r2SCAN gives Fe4Ba2OS5 (Pmm2, No. 25) a unit cell volume of 259.8 Å³, a number of atoms in the cell of 12 and a volume per atom of 21.65 Å³.

r²SCAN+rVV10 gives Nb2WS2Se2Te2 (P3m1, No. 156) a unit cell volume (Z = 2) of 411.4 Å³ and a volume per atom of 22.85 Å³.

r²SCAN+U predicts that BaNi2P2O8 (R-3, No. 148) has a unit cell volume (hexagonal axes, 39 atoms) of 468.0 Å³ and a volume per atom of 12.00 Å³.

r²SCAN+rVV10 predicts that InSb2Se (P4/mmm, No. 123) has a unit cell volume (4 atoms) of 107.8 Å³.

PBEsol gives Al6CuZnLa6Si4 (P-62m, No. 189) a unit cell volume of 387.8 Å³ and a number of formula units Z of 1.

PBEsol+D3(BJ) gives AuCs (Pm-3m, No. 221) a unit cell volume (Z = 1) of 65.95 Å³.

PBEsol predicts that fcc Rh has a unit cell volume of 53.97 Å³ and a number of atoms in the cell of 4.

r2SCAN predicts that InGeO3 (P-31m, No. 162) has a unit cell volume of 146.5 Å³, a number of formula units Z of 2 and a volume per atom of 14.65 Å³.